Calculated properties

[HSE06] CrMo2Co6Zn3 (Cmmm, orthorhombic), fixed CrMo2Ir6Zn3 cell: calculated energy gap = 0.00 eV
[an optimally tuned hybrid with spin-orbit coupling] chalcopyrite LiGaTe2 (I-42d): calculated energy gap = 2.60 eV [experiment: band gap 2.31 eV (chalcopyrite)]
[PBEsol] Bi2CF2 (P-3m1, trigonal): calculated energy gap = 0.00 eV
[HSE06] Fe3VO6 (Pna2_1, orthorhombic): calculated energy gap = 1.57 eV
[HSE06+D3] perovskite KCuF3 (I4/mcm): calculated energy gap = 4.47 eV
[r2SCAN+rVV10] C16H20N2OS (P-1, triclinic): calculated energy gap = 3.29 eV
[HSE06] Ga4PAsSb2 (P3m1, trigonal): calculated energy gap = 0.17 eV
[r2SCAN] SrAg6Sn6 (Immm, orthorhombic): calculated energy gap = 0.00 eV
[HSE06] Ti3TaFe2NiIrAs4 (Pmm2, orthorhombic): calculated energy gap = 1.00 eV
[HSE06] Ba3InHf2O9 (P-3m1, trigonal): calculated energy gap = 0.00 eV
[vdW-DF-cx] Cd4S3O (Cm, monoclinic): calculated energy gap = 0.29 eV
[r2SCAN] W4MnSi2 (P2_1, monoclinic): calculated energy gap = 0.00 eV
[r2SCAN+D3(BJ)] La2AlSi2 (Immm, orthorhombic): calculated energy gap = 0.00 eV
[HSE06] La2InRhO6 (P21/c): calculated energy gap = 3.09 eV
[optB88-vdW] RuCo2NiIrAl5 (Amm2): calculated energy gap = 0.00 eV
[r2SCAN, corrected for spin-orbit coupling] SrSn2Se4 (Fdd2, orthorhombic) (remark: it relaxed far from the starting structure): calculated energy gap = 1.55 eV
[HSE06] Na2MnNpS4 (P2/m): calculated energy gap = 2.02 eV
[HSE06] SrLaAu2Sb2 (P-3m1): calculated energy gap = 0.00 eV
[GW (G0W0@r2SCAN)] CaTiO3 (Cmcm): calculated energy gap = 3.99 eV [experiment: CaTiO3 (Pnma): band gap 3.5 eV (powder)]
[r2SCAN+U] LuMn2O5 (Pbam): calculated energy gap = 1.70 eV
[r2SCAN+U] SrMg30NiO32 (P4/mmm, tetragonal): calculated energy gap = 4.27 eV
[r2SCAN+rVV10] CdP2 (Pna21): calculated energy gap = 1.59 eV [experiment: CdP2 (phase not stated): band gap 1.93 eV (approximate)]
[HISS] TiZnNi6 (Cmmm, orthorhombic): calculated energy gap = 0.00 eV
[HSE06] MgCd4S2Se3 (Imm2), -1.5% biaxial strain in the (001) plane: calculated energy gap = 1.94 eV